DFT results

SrYAuS3 (C2/m, no. 12) by DFT (PBEsol) (remark: doubtful: the gap is so narrow that the bands may be crossed or inverted) => computed smallest direct gap 0.025 eV
rhombohedral GdOF, at T = 600 K by r2SCAN meta-GGA => frequency below which heat is carried in 100 nm grains (50%) 85 cm-1, frequency below which heat is carried in 100 nm grains (90%) 250 cm-1
Zr2Pd9Ge (P4/mmm, no. 123), titanium-for-zirconium substitution (Ti_Zr), 1 in every 4 substituted by HSE06 hybrid DFT => density of states within about 0.4 eV of the Fermi level 0.180 states/eV per atom
CsIOF4 (Pnma) by r2SCAN meta-GGA => rms displacement at 298 K (O, a) 0.193 Å, rms displacement at 298 K (O, b) 0.202 Å, rms displacement at 298 K (O, c) 0.217 Å, rms displacement at 298 K (F, a) 0.234 Å, rms displacement at 298 K (F, b) 0.230 Å, rms displacement at 298 K (F, c) 0.214 Å
TlC6OF5 (P-1, no. 2) by r2SCAN+rVV10 shifted to the HSE06 gap => onset of direct absorption at 1 per μm 4.29 eV, computed onset above band gap 0.68 eV, onset of direct absorption at 10 per μm 4.84 eV, direct absorption at 589 nm 0.00 per μm, efficiency of an ideal solar cell 0.5 μm thick by direct absorption 0.0 %
ZrFe3Zn9 (C2/m, no. 12) by r2SCAN meta-GGA => magnetisation 0.16 T, spin polarisation at Fermi level -16 %
NaRhTe2 (P-3m1, no. 164) by r2SCAN+rVV10 => computed least direct gap 0.76 eV, computed band gap with spin-orbit coupling 0.23 eV
SnPbTe2 (P-3m1), 3 + 3 superlattice by r2SCAN+rVV10 => density of states within about 0.4 eV of the Fermi level 0.149 states/eV per atom
double perovskite Sr2ScTaO6 (P21/c, no. 14), fluorine-for-oxygen substitution (F_O), 4e Wyckoff site, (x, y, z) = (0.2, 0.01, 0.26) by r2SCAN with HSE06 band edges (remark: further charges may be stable) => emission width at 300 K (hole capture at charge 0) 0.70 eV
SrZr3N4 (R-3m, no. 166) by r2SCAN meta-GGA => field gradient Vzz (Sr) -12.7 ×10²¹ V/m², field gradient's asymmetry (Sr) 0.00, quadrupole coupling size (Sr) 94.0 MHz, highest NQR line (Sr) 15.7 MHz
Sr3CaV4O12 (Cm, no. 8) by r2SCAN+U => nearest neighbours (V–O) 1.80 Å, nearest neighbours (Ca–O) 2.52 Å, nearest neighbours (Sr–O) 2.59 Å
TiPtCuIn (F-43m, no. 216) by r2SCAN meta-GGA => density of states within about 0.2 eV of the Fermi level 0.413 states/eV per atom, mean Fermi velocity 3.103 10⁵ m/s
YbGa2 (P6/mmm, no. 191) by r2SCAN meta-GGA => states at the Fermi level per eV per atom of its element (Yb 5d) 0.52, states at the Fermi level per eV per atom of its element (Yb 4f) 0.90, states at the Fermi level per eV per atom of its element (Ga 4s) 0.013, states at the Fermi level per eV per atom of its element (Ga 4p) 0.27
Ba3Al3P5 (R-3c, no. 167) by r2SCAN + SOC => undoped conductivity over relaxation time (a, 900 K) 0.00013 ×10¹⁸ per Ω m s, undoped conductivity over relaxation time (c, 900 K) 0.00012 ×10¹⁸ per Ω m s
In3VO7 (R3m, no. 160), (0001) biaxial strain, ε = +2% by DFT (PBEsol) => energy relative to the unstrained cell 2.529 meV/atom, mean in-plane stress, positive in tension 1.530 GPa
V3RuRh4 (Amm2, no. 38) by r2SCAN meta-GGA (remark: metallic, and in good metals electrons carry most of the heat) => bulk over shear modulus 2.27, longitudinal sound speed 6.29 km/s, transverse sound speed 3.31 km/s, mean sound speed 3.71 km/s, Debye temperature 464 K, minimum lattice thermal conductivity 1.3 W/(m K)
C12H36Cl2P4W (I-42m, no. 121) by r2SCAN+rVV10 => mean electron effective mass 5.10 electron masses
PbSeO4 (I41/a, no. 88) by r2SCAN meta-GGA => nearest neighbours (Se–O) 1.65 Å, nearest neighbours (Pb–O) 2.62 Å
InGaSSe (R3m, no. 160) by r2SCAN0 => computed band gap 2.4 eV
Mg3Hg2ZnS6 (P3m1, no. 156) by HSE06 hybrid DFT => computed band gap 1.6 eV
Cs2Sr2(CO3)3 (I213, no. 199) by r2SCAN meta-GGA => shear modulus 17.2 GPa, Young's modulus 45.5 GPa, Poisson ratio 0.32, density 4.05 g/cm³, hydrostatic bulk modulus 43.3 GPa, universal anisotropy index 1.2
BaCu2SnS4 (P3121, no. 152), nitrogen-for-sulfur substitution (N_S), crystallographic site 6c, frac. coords. [0.11, 0.77, 0.5] by DD-RSH-CAM => transition level above valence band (0/-1) 1.31 eV, transition level below conduction band (0/-1) 0.90 eV
Gd2Co2Hg (Cmmm) by r2SCAN meta-GGA => colour CIELAB (L*) 77, colour CIELAB (a*) -1, colour CIELAB (b*) 4, colour CIELAB (C*) 4
Al3PSb2 (P3m1), +0.8% uniaxial strain along [0001] by DFT (PBEsol) => lowest optical phonon at the zone centre (negative if imaginary) 35.29 cm⁻¹, mean lattice thermal conductivity at 300 K 18.83 W/(m K), lattice thermal conductivity across the c axis at 300 K 21.34 W/(m K), mean lattice thermal conductivity at 300 K with a single isotope of each element 19.07 W/(m K)
Cu2HgSiSeS2Te (Cm, no. 8), +3% strain along [001], no Poisson relaxation by r2SCAN meta-GGA => computed smallest direct gap 0.518 eV
GaVBr4 (C2/m, no. 12) by r2SCAN+U+rVV10 => distance to the next valence band of its spin 0.00 eV
Ag3Pt2Cu3 (C2/m, no. 12) by EAM (force field) => bulk modulus 142 GPa
Pt2SeS (P-4m2), holes by r2SCAN + SOC (remark: The undoped crystal's own electrons and holes change the coefficient by 10 μV/K or more up to 10¹⁹ per cm³ at 600 K and up to 10²⁰ at 900 K, and the second set's often at heavier doping and lower temperature too. Those values hang on the gap, and on giving electrons and holes the same relaxation time. r2SCAN usually makes a gap too narrow. HSE06 gives these bands a gap of 1.38 eV) => Seebeck coefficient at 600 K (doping 1e+18 per cm³) 224 μV/K, Seebeck coefficient at 600 K (doping 1e+19 per cm³) 495 μV/K, Seebeck coefficient at 600 K (doping 1e+20 per cm³) 330 μV/K, Seebeck coefficient at 600 K (doping 1e+21 per cm³) 168 μV/K
Na2Si2O5 (Pbam, no. 55) by r2SCAN meta-GGA => computed band gap 4.3 eV
LiBaLaTe3 (Cmcm) by r2SCAN+rVV10 => field gradient Vzz (Li) -0.034 ×10²¹ V/m², field gradient's asymmetry (Li) 0.36, quadrupole coupling size (Li) 0.033 MHz, highest NQR line (Li) 0.017 MHz, field gradient Vzz (Ba) -3.91 ×10²¹ V/m², field gradient's asymmetry (Ba) 0.40
BaZn(CO3)F2 (P63/m, no. 176), sulfur-for-fluorine substitution (S_F) by r2SCAN with HSE06 band edges (remark: further charges may be stable) => unpaired electrons (charge +3) 0.00, unpaired electrons (charge +1) 0.00, unpaired electrons (charge 0) 1, unpaired electrons (charge -1) 0.00
Zr6Sb2N (C2/m, no. 12) by r2SCAN meta-GGA => nearest neighbours (Zr–N) 2.29 Å, nearest neighbours (Zr–Sb) 2.89 Å